Within r2SCAN+rVV10, P42/mnm MgF2(100) on Pm-3m RuAl(100) (remark: this method missed its lab check) is found to have an out-of-plane static εr of the film of 5.40.
Fm-3m Pt(111) with a Fm-3m BaF2(111) overlayer was studied in r2SCAN+rVV10 (remark: this method missed its lab check), where its out-of-plane static εr of the film equals 7.40.